Computed values

r2SCAN+U predicts that CoBaF6 (R-3m, No. 166) has a unit-cell volume (hexagonal axes) of 325.2 Å³ and a number of formula units Z of 3.
SevenNet-l3i5 (machine-learned potential) predicts that Au2MnBa (P4/mmm, No. 123) has a unit-cell volume (Z = 1) of 95.88 Å³.
PBE predicts that Au4FeEr (Pmma, No. 51) has a unit-cell volume (12 atoms) of 228.4 Å³ and a volume per atom of 19.03 Å³.
r²SCAN gives Co2PS3 (P21) a unit-cell volume of 163.0 Å³ and a number of atoms in the cell of 12.
PBE gives TaBiPb2O6 (I4/m, No. 87) a unit-cell volume (Z = 2) of 308.0 Å³.
LDA predicts that B2 GaCo (Pm-3m, No. 221) has a unit-cell volume of 22.14 Å³ and a number of atoms in the cell of 2.
r²SCAN gives Fe7W6 (R-3m, No. 166) (remark: doubtful) a unit-cell volume (hexagonal axes, Z = 3) of 517.3 Å³ and a volume per atom of 13.26 Å³.
r²SCAN gives Cu5Au4Zn (C2/m) a unit-cell volume of 283.6 Å³ and a number of formula units Z of 2.